Computed values

orthorhombic lanthanum orthoferrite (LaFeO₃) in Imma by GGA-PBE (remark: other calculations of this phase find no net moment) → magnetic moment per formula unit 3.11 μB
tetragonal Sr₅Sn₂Ge in I4/mcm by r²SCAN (remark: the magnetic order is undecided) → magnetic moment per formula unit 0.17 μB
LaGeP2 in P1 by r2SCAN+rVV10 → magnetic moment per formula unit 0.00 μB
orthorhombic Y₃Ni in Pnma by r²SCAN → magnetic moment per formula unit 0.7 μB
SrWO2N in Imma by GGA-PBE → magnetic moment per formula unit 0.00 μB
tetragonal MnCo₅Zn₂ in I4/mmm by r²SCAN → magnetic moment per formula unit 0.00 μB
rhombohedral Ca₅La₃S₈ in R3̄m by r²SCAN → magnetic moment per formula unit 0.00 μB
monoclinic Cu₃AuZn₂ in C2/m by r²SCAN → magnetic moment per formula unit 0.00 μB
Sr3NbFe2S9 in P-3m1 by r²SCAN (remark: another spin order may be lower) → magnetic moment per formula unit 8.38 μB
Zr7MnCo12ZnInSn6 in F-43m by r²SCAN (remark: the magnetic order is undecided) → magnetic moment per formula unit 0.00 μB
trigonal BaNbRhO₆ in P312 by GGA-PBEsol (remark: another spin order may be lower) → magnetic moment per formula unit 2.00 μB
tetragonal Ti₂FePt₉ in P4/mmm by optB88-vdW (remark: not the ground state) → magnetic moment per formula unit 4.82 μB